{"formula": "Ni2MnGa", "sg": "Fm-3m", "xc": "revPBE+D3", "total magnetic moment per formula unit [μB]": 4.0}
{"formula": "LaRh3Si2", "sg": "P6/mmm", "xc": "PBE", "magnetic moment [μB/formula unit]": 0.00}